| compound | symmetry | system | method | distance from fluorine to the furthest atom in its first coordination sphere [Å] | volume change [%] |
|---|---|---|---|---|---|
| IF3 | Cmc21 | at 2 GPa | rVV10 | 2.510 | -8.110 |